DFT results

When tetragonal K2NiBrCl4 (No. 123) is calculated with r2SCAN+U+rVV10, the unit-cell volume is 222.2 Å³ and the number of formula units Z is 1.
When K2Ga3 (I4/mmm) is calculated with r2SCAN+rVV10, the unit-cell volume is 535.2 Å³ and the number of atoms in the cell is 20.
We ran LDA on orthorhombic GeSe2 (germanium diselenide) (No. 43) and found that its unit-cell volume (Z = 24) is 1958 Å³.
We ran r2SCAN on NaLiAg2Ge2 (Imm2) and found that its unit-cell volume is 231.2 Å³ and its number of formula units Z is 2.
When hexagonal La2Co2Cl (No. 187) is calculated with r2SCAN, the unit-cell volume is 118.9 Å³ and the number of formula units Z is 1.
When orthorhombic CuAg3V4O12 (No. 71) is calculated with PBEsol, the unit-cell volume (Z = 2) is 398.3 Å³.
We ran PET-MAD-S 1.6 (machine-learned potential) on InAl3O6 (R-3) and found that its unit-cell volume (hexagonal axes) is 301.2 Å³ and its number of formula units Z is 3.
We ran r2SCAN on orthorhombic MgTiNi2H6 (No. 38) and found that its unit-cell volume is 144.0 Å³ and its number of atoms in the cell is 20.
When tetragonal TaAgPtPd (No. 119) is calculated with optPBE-vdW, the unit-cell volume (Z = 2) is 130.8 Å³ and the volume per atom is 16.35 Å³.
When cubic Nb3As (No. 223) is calculated with PET-OMAD-S (machine-learned potential), the unit-cell volume is 132.1 Å³, the number of formula units Z is 2 and the volume per atom is 16.51 Å³.
We ran r2SCAN on hexagonal PbF2 (lead fluoride) (No. 189) and found that its unit-cell volume is 139.6 Å³ and its number of formula units Z is 3.
We ran rev-vdW-DF2 on orthorhombic LiCdCl3 (No. 36) and found that its unit-cell volume (20 atoms) is 468.6 Å³.